First-principles data

Formula	Space group	System	Theory	Result
NbSeS	P3m1	4 + 4 superlattice	DFT (LDA)	density of states within about 0.4 eV of the Fermi level 0.540 states/eV per atom
Ba2SrWO6	C2/m	-	DFT-PBEsol	volume 16 Å³ per atom
Pt3CdAg	P2/m	-	DFT-HSE06	energy of formation -0.2 eV per atom
CaIrPtSi2	I-4m2	-	DFT-HSE06	lowest optical phonon at the zone centre (negative if imaginary) 109.5 cm⁻¹
V3WMo3	P21/m	-	DFT-r2SCAN	elastic constant (C11) 353 GPa; elastic constant (C12) 220 GPa; elastic constant (C13) 166 GPa; elastic constant (C22) 358 GPa; elastic constant (C23) 164 GPa; elastic constant (C33) 415 GPa
ilmenite-type ZnTiO3	R-3	+1.2% biaxial strain in the (0001) plane	SG4	volume 10 Å³ per atom
Ti2Nb4Ni9	C2/m	-	DFT-PBEsol	volume 13 Å³ per atom
Al2Si2O7	C2/c	-	DFT-r2SCAN	electron Frohlich coupling 1.70; electron polaron binding 170 meV; electron polaron mass 0.61 m_e; hole Frohlich coupling 5.79; mean longitudinal polar phonon 98 meV